{"formula": "PtO2(110) (Pnnm) on top of LaAlO3(110) (Pm-3m)", "xc": "r2SCAN+rVV10", "work of interfacial separation [J m⁻²]": 2.16, "minimum distance across the interface d_min [angstrom]": 2.01, "interfacial dipole energy [eV]": 2.05}